r2SCAN run on Ca₃ScHf₂As₆ in C2/m, No. 12 finished: perceptual lightness L* = 70, CIELAB a* (+ red, − green) = -6, colour coordinate b* = 14, C* value in CIELAB color space = 15
r2SCAN run on Y₂Cu₃In in Fmmm, No. 69 finished: perceptual lightness L* = 83, CIELAB a* (+ red, − green) = 1, colour coordinate b* = 23, C* value in CIELAB color space = 23
r2SCAN run on La₆RuAg₅ in Cmmm, No. 65 finished: perceptual lightness L* = 79, CIELAB a* (+ red, − green) = -7, colour coordinate b* = 6, C* value in CIELAB color space = 9
r2SCAN run on YNi4Sn12 in Im-3 finished: perceptual lightness L* = 86, CIELAB a* (+ red, − green) = 1, colour coordinate b* = 1, C* value in CIELAB color space = 2
r²SCAN+U run on LuPu2O6 in Immm finished: perceptual lightness L* = 52, CIELAB a* (+ red, − green) = -1, colour coordinate b* = -1, C* value in CIELAB color space = 1
r2SCAN run on ScZrSn in P4/nmm finished: perceptual lightness L* = 79, CIELAB a* (+ red, − green) = -5, colour coordinate b* = 7, C* value in CIELAB color space = 8
r2SCAN run on La₆Cu₅Au in Immm, No. 71 finished: perceptual lightness L* = 78, CIELAB a* (+ red, − green) = -6, colour coordinate b* = 4, C* value in CIELAB color space = 7
r2SCAN run on lanthanum nickel borocarbide (LaNi₂B₂C) in I4/mmm, No. 139 finished: perceptual lightness L* = 77, CIELAB a* (+ red, − green) = -3, colour coordinate b* = 0.00, C* value in CIELAB color space = 3